Simulation summary

hexagonal HfLu (P-6m2, no. 187)
functional: DFT-PBE
unit-cell volume: 50.21 Å³
number of atoms in the cell: 2

MgVO2 (I41/amd)
functional: r²SCAN+U
unit-cell volume (Z = 4): 155.5 Å³
volume per atom: 9.720 Å³

hexagonal NbS (P-6m2, no. 187)
functional: PET-OMat-S (machine-learned potential)
unit-cell volume: 31.68 Å³
number of formula units Z: 1

trigonal Sn2SSe3 (P-3m1, no. 164)
functional: MACE-MPA-0+D3(BJ) (machine-learned potential)
unit-cell volume (12 atoms): 299.7 Å³
volume per atom: 24.97 Å³

tetragonal Al3PSb2 (I-4m2, no. 119)
functional: DFT-PBE
unit-cell volume (12 atoms): 321.5 Å³

ZrSnSe4 (P-4m2)
functional: PET-OMat-S (machine-learned potential)
unit-cell volume: 154.8 Å³
number of formula units Z: 1

monoclinic Fe2P2O7 (P21/c, no. 14)
functional: MACE-MPA-0 (machine-learned potential)
unit-cell volume (Z = 4): 517.4 Å³
volume per atom: 11.76 Å³

MgSiO3 (R3c)
functional: DFT-r2SCAN
unit-cell volume (hexagonal axes): 250.6 Å³
number of formula units Z: 6

monoclinic V2TaNbSe8 (C2/m, no. 12)
functional: DFT (LDA)
unit-cell volume: 464.3 Å³
number of formula units Z: 2
volume per atom: 19.35 Å³

RaSnF6 (R-3)
functional: PET-MAD-S 1.6+D3(BJ) (machine-learned potential)
unit-cell volume (hexagonal axes, Z = 3): 364.5 Å³

MgZrRhAl (F-43m)
functional: PET-OMat-S (machine-learned potential)
unit-cell volume: 269.9 Å³
number of atoms in the cell: 16

SrBiNbO5 (P21/c)
functional: DFT-r2SCAN
unit-cell volume (64 atoms): 911.4 Å³
volume per atom: 14.24 Å³

triclinic Cu2TeI3Br3 (P1, no. 1)
functional: HSE06+D3(BJ)
remark: doubtful: this method may have relaxed the cell to another structure than the given one
unit-cell volume: 266.2 Å³
number of atoms in the cell: 9

orthorhombic Sr3SiO (Pnma, no. 62)
functional: DFT-PBEsol
unit-cell volume (Z = 4): 498.1 Å³

monoclinic W4MnSi2 (C2, no. 5)
functional: DFT-r2SCAN
unit-cell volume (56 atoms): 786.8 Å³

V5Si3 (I4/mcm)
functional: DFT (LDA)
unit-cell volume: 395.5 Å³
number of formula units Z: 4